DFT results

## Fm-3m KCl(100) on P43212 ZnP2(001)
r2SCAN+rVV10 with HSE06 band edges results
valence-band edge of KCl above that of ZnP2: -2.96 eV
conduction-band edge of KCl above that of ZnP2: 1.51 eV

## monoclinic LiGd2RhO6 in P21/c
r²SCAN results
gadolinium 5d density of states at the Fermi energy per eV per gadolinium atom: 0.038
gadolinium 4f density of states at the Fermi energy per eV per gadolinium atom: 0.010
rhodium 4d density of states at the Fermi energy per eV per rhodium atom: 0.92
oxygen 2p density of states at the Fermi energy per eV per oxygen atom: 0.14